- Ag2AlF5 (space group Cmcm): r²SCAN mean Bader charge on silver atoms 0.78 e, mean Bader charge on aluminum atoms 2.64 e, mean Bader charge on fluorine atoms -0.84 e
- Hf2MgN3 (space group Pnma): r²SCAN mean Bader charge on magnesium atoms 1.72 e, mean Bader charge on hafnium atoms 2.20 e, mean Bader charge on nitrogen atoms -2.04 e
- Br6KRb2Tl (space group P21/c): r2SCAN+rVV10 mean Bader charge on rubidium atoms 0.86 e, mean Bader charge on potassium atoms 0.83 e, mean Bader charge on thallium atoms 1.19 e, mean Bader charge on bromine atoms -0.62 e
- C4Cd3O12Pb (space group R32): r²SCAN mean Bader charge on lead atoms 1.55 e, mean Bader charge on cadmium atoms 1.46 e, mean Bader charge on carbon atoms 2.37 e, mean Bader charge on oxygen atoms -1.28 e
- Ca2MgRh5Si2 (space group P4/mbm): r²SCAN mean Bader charge on calcium atoms 1.35 e, mean Bader charge on magnesium atoms 1.55 e, mean Bader charge on rhodium atoms -1.20 e, mean Bader charge on silicon atoms 0.87 e
- CuF6PdRb2 (space group I4/mmm): r2SCAN+U mean Bader charge on rubidium atoms 0.91 e, mean Bader charge on copper atoms 1.41 e, mean Bader charge on palladium atoms 1.30 e, mean Bader charge on fluorine atoms -0.76 e
- FeLaP2Rh (space group I-4m2): r²SCAN mean Bader charge on lanthanum atoms 1.58 e, mean Bader charge on iron atoms 0.47 e, mean Bader charge on rhodium atoms -0.43 e, mean Bader charge on phosphorus atoms -0.81 e
- Ca2O6RhTi (space group P21/c): r²SCAN mean Bader charge on calcium atoms 1.61 e, mean Bader charge on rhodium atoms 1.64 e, mean Bader charge on titanium atoms 2.31 e, mean Bader charge on oxygen atoms -1.19 e
- In3Zr4 (space group P6/mmm): r²SCAN mean Bader charge on zirconium atoms 0.68 e, mean Bader charge on indium atoms -0.91 e
- La3Pt6Zn2 (space group Im-3m): r²SCAN mean Bader charge on lanthanum atoms 1.44 e, mean Bader charge on platinum atoms -0.83 e, mean Bader charge on zinc atoms 0.38 e
- Ca2Rh (space group I4/mmm): r2SCAN+rVV10 mean Bader charge on calcium atoms 1.12 e, mean Bader charge on rhodium atoms -2.24 e
- MgO6PdTe (space group P-31c): r²SCAN mean Bader charge on magnesium atoms 1.79 e, mean Bader charge on palladium atoms 1.53 e, mean Bader charge on tellurium atoms 3.41 e, mean Bader charge on oxygen atoms -1.12 e